Simulation summary

- CrAu8 [I4/mmm]: r2SCAN bulk elastic modulus 148 GPa
- InAl2NAsP [Pc], 2 + 2 superlattice: r2SCAN average distance d<sub>avg</sub> from As to the 4 nearest atoms 2.431 Å, average distance d<sub>avg</sub> from P to the 4 nearest atoms 2.367 Å
- Ba<sub>2</sub>TiSnO<sub>6</sub> [Fm-3m, no. 225], p-type carriers: HSE06+SOC Seebeck coefficient (1e+18 cm⁻³ doping, 900 K) 853 μV K⁻¹, Seebeck coefficient (1e+19 cm⁻³ doping, 900 K) 655 μV K⁻¹, Seebeck coefficient (1e+20 cm⁻³ doping, 900 K) 457 μV K⁻¹, Seebeck coefficient (1e+21 cm⁻³ doping, 900 K) 261 μV K⁻¹
- PbSnSSe [Pm, no. 6], Va<sub>S</sub><sup>0</sup> (next to 1 Pb and 2 Sn), 32-atom host supercell: SOGGA11 theoretical electronic gap between occupied and empty levels 0.177 eV
- Ca<sub>2</sub>GaBiP [P2<sub>1</sub>/m, no. 11]: r2SCAN+rVV10 avg. Im ε<sub>inter</sub> for λ from 800 to 2500 nm 5.1
- Ca<sub>2</sub>MgPd<sub>3</sub>As<sub>4</sub> [P-4m2, no. 115]: r2SCAN Im ε<sub>inter</sub> at ħω = 3 eV 8.3, Im ε<sub>inter</sub> at ħω = 5 eV 7.3
- MgGeP<sub>2</sub>O<sub>8</sub> [C2/m, no. 12], uniaxially strained by -2% along [001]: LDA theoretical minimum direct energy gap 3.567 eV
- (10-10)-oriented Li<sub>4</sub>SrBi<sub>2</sub> surface [R-3m, no. 166], film thickness 6.9 Å: PET-MAD-S 1.6 (machine-learned potential) E<sub>surf</sub> 0.8 J/m²
- Y<sub>2</sub>MnO<sub>2</sub>Se<sub>2</sub> [Cmc2<sub>1</sub>, no. 36]: r2SCAN shifted to the HSE06 gap refractive index n along [100] at λ = 589 nm 2.61, refractive index at 589 nm for light polarized along b 2.68, n (E ∥ c, λ = 589 nm) 2.48
- CaBiO<sub>2</sub>Cl [P2<sub>1</sub>/m, no. 11]: r2SCAN energy offset between the first and second valence bands 0.27 eV
- Ca<sub>2</sub>PtO<sub>4</sub> [Cmmm, no. 65], pressurized to 6 GPa: DD-PBE0 theoretical minimum direct energy gap 4.059 eV
- Y<sub>3</sub>CuO<sub>6</sub> [P-1, no. 2], H<sub>i</sub>, Δμ from equilibrium with the host's decomposition products: r2SCAN with HSE06 band edges formation energy E<sub>f</sub> of the defect with charge +1 for a Fermi level at the top of the valence band -0.67 eV, formation energy E<sub>f</sub> of the defect with charge 0 for a Fermi level at the top of the valence band 0.78 eV
- Ga2Cu2ZrLu [P-6m2, hexagonal]: PBEsol bulk elastic modulus 107 GPa
- film of trigonal Ta<sub>2</sub>N (10-10) on rhombohedral CaCN<sub>2</sub> (01-12): r2SCAN+rVV10 shortest interatomic distance across the interface 2.14 Å, interfacial dipole 1.81 eV
- MnSb<sub>2</sub>F<sub>8</sub> [C2/m, no. 12]: r2SCAN+SOC MAE/V 0.047 MJ/m³, magnetocrystalline anisotropy energy 0.047 meV per magnetic atom
- VMoZn4 [F-43m]: r2SCAN (remark: metallic, and in good metals electrons carry most of the heat) ratio of bulk modulus to shear modulus 1.37, longitudinal sound velocity 5.58 km/s, S-wave velocity V<sub>S</sub> 3.39 km/s, average sound speed v<sub>avg</sub> 3.75 km/s, Debye temperature (Θ<sub>D</sub>) 464 K, glass limit of κ<sub>lat</sub> 1.2 W/(m·K)